PBEsol gives Sr2CuI6 (C2/m) a DOS within ~0.2 eV of E_F of 0.372 states/eV per atom, a spin polarization near the Fermi level of -49.98 % and a largest atomic spin magnetic moment of 0.304 μB.